{"compound": "Fm-3m LaSe(100) on P-3m1 Pr2O2S(01-11)", "method": "r2SCAN+rVV10", "remark": "this method failed a lab check: work of separation", "work of separation [J m⁻²]": 0.701}
{"compound": "trigonal Sb2Te(0001)/rhombohedral Al2O3(0001) stack", "method": "r2SCAN+rVV10", "remark": "this method failed a lab check: work of separation", "work of separation [J m⁻²]": 0.44}